Compound, Space group, Theory, Result
In2AlGa3Cd2, "C2/m, No. 12", DFT-PBEsol, volume of the unit cell 328.0 Å³; number of formula units Z 2
CoPtOSe, "R3m, No. 160", DFT-PBEsol, volume of the unit cell (hexagonal axes) 162.5 Å³; number of formula units Z 3; volume per atom 13.54 Å³
Sc2AuAgO4, "P2/m, No. 10", r2SCAN+rVV10, volume of the unit cell (8 atoms) 109.1 Å³
In2Cu2NiAuTi2, "P-4m2, No. 115", DFT-PBEsol, volume of the unit cell 121.5 Å³; number of atoms in the cell 8
Nb3CAs, "Cmcm, No. 63", N12, volume of the unit cell (20 atoms) 284.9 Å³
AlZnNi4Ti2, "P-3m1, No. 164", DFT (r2SCAN), volume of the unit cell 104.0 Å³; number of atoms in the cell 8
CsCl-type IrLu, -, optB88-vdW, volume of the unit cell 37.68 Å³; number of formula units Z 1
Ni6TiAs, "P4/mmm, No. 123", DFT-PBEsol, volume of the unit cell (Z = 1) 89.26 Å³
ReHf, "Pm-3m, No. 221", DFT-PBE, volume of the unit cell 35.26 Å³; number of formula units Z 1
ScV2N2, Immm, MACE-MPA-0 (machine-learned potential), volume of the unit cell 115.2 Å³; number of formula units Z 2
ZrZnCe2O6, "Fm-3m, No. 225", LDA+U, volume of the unit cell 504.5 Å³; number of atoms in the cell 40
Cu2BeGeSe3S, "Cm, No. 8", DFT-PBEsol, volume of the unit cell (Z = 2) 305.8 Å³; volume per atom 19.11 Å³
CuBaS2, "P21/c, No. 14", DFT (r2SCAN), volume of the unit cell 362.7 Å³; number of formula units Z 4
Mo2WTaAs4, "Amm2, No. 38", PET-OMat-S (machine-learned potential), volume of the unit cell (16 atoms) 267.0 Å³
BaPt4Cd, F-43m, DFT-PBEsol, volume of the unit cell (24 atoms) 456.7 Å³
Li3FeN2, Ibam, r2SCAN+rVV10, volume of the unit cell (24 atoms) 218.2 Å³